DFT results

| Compound | Space group | Functional | Remark | Result |
|---|---|---|---|---|
| HgPt2Se3 | R-3m, No. 166 | r2SCAN+rVV10 | - | net magnetic moment 0.00 μB/formula unit |
| Hf2Co4Ga3 | C2/m, No. 12 | r2SCAN | other calculations of this phase find no net moment | magnetic moment per formula unit 1.4 μB |
| Mg3SeO6 | R-3, No. 148 | r2SCAN | - | magnetic moment 0.00 μB/formula unit |
| CrMn2Ni | Fm-3m | PBEsol | doubtful; another spin order may be lower | net magnetisation per formula unit 4.09 μ_B |
| La3Ni2In7 | Cmmm, No. 65 | r2SCAN | - | magnetic moment 0.00 μB per formula unit |
| Ca2Co2Cu | Immm, No. 71 | rMS-RPBEl | another spin order may be lower | net moment 2.01 μB/formula unit |
| CoMnF6 | R-3 | HSE06 | - | total magnetic moment 0.00 μB per formula unit |
| YTiSbO6 | P312, No. 149 | r2SCAN | - | magnetic moment per formula unit 0.00 μB |